[a learned potential, quasi-harmonic to first order, on a structure that the potential relaxed and DFT didn't] monoclinic YWN3 (space group C2/c, No. 15): αL (directional avg., 300 K, ML potential) = 2.8 ppm/°C, average linear CTE (300–1000 K, MLIP) = 3.9 ppm/°C, thermodynamic Grüneisen parameter at 300 K computed with a machine-learned interatomic potential = 0.17, thermal pressure coefficient αK_T at 300 K (MLIP) = 0.35 MPa/K